{"compound": "orthorhombic CaNa2I4", "space_group": "No. 65", "method": "PET-MAD, by thermodynamic integration", "melting point by a universal potential [K]": 704, "heat of fusion by a universal potential [kJ/mol]": 55.3, "change of volume on melting by a universal potential [%]": 7.5}
{"compound": "hexagonal Cu3Si", "space_group": "No. 194", "method": "PET-MAD, by thermodynamic integration", "melting point by a universal potential [K]": 888, "heat of fusion by a universal potential [kJ/mol]": 37.2, "change of volume on melting by a universal potential [%]": 4.5, "lab value": "Cu3Si (phase not stated): melting point 859 °C, or 1132 K"}